Crystal, Symmetry, Theory, Volume [Å3/atom]
TiMo4Al3, I4/mmm, DFT-r2SCAN, 15.4
N2PrTi, No. 166, DFT-r2SCAN, 12.9
AcAl3Mg, No. 119, DFT-r2SCAN, 23.6
LiNaSe, No. 166, PBEsol+D3, 19.7